crystal  symmetry  method  largest longitudinal piezoelectric stress constant [C/m2]  maximum longitudinal piezoelectric strain coefficient [pC/N]  max. piezo charge constant d (shear mode) [pC/N]  absolute hydrostatic piezoelectric constant dh [pC/N]  maximum longitudinal g coefficient [mV m/N]  maximum thickness-mode electromechanical coupling coefficient k_t² [%]
Ca3ZnAl4O10  Pca21  r2SCAN  0.13  0.8  1.5  0.7  9.0  0.1
Na₂MnGeO₄  #7  r²SCAN+U and HSE06  0.90  17.7  24.7  2.6  226  12.7
WOF₃  #19  r²SCAN+U and HSE06  0.06  0.7  2.7  0.0  8.7  0.1
CaO₃  #41  r2SCAN  0.71  13.0  19.1  0.6  176  6.9